Simulation summary

compound, space group, functional, absorption cross section per unit volume of a small sphere in water from 400 to 700 nm [μm²/μm³], absorption cross section per unit volume of a small sphere in water from 700 to 1350 nm [μm²/μm³]
rhombohedral In2Zr5C3, R-3m, DFT (r2SCAN), 15, 5.8